First-principles data

SnZn2SiP4 in I-4
functional: DFT (PBEsol)
unit cell volume: 326.9 Å³
number of formula units Z: 2

MoTi3C4 in R-3m
functional: SevenNet-0 (machine-learned potential)
unit cell volume (hexagonal axes, 24 atoms): 245.5 Å³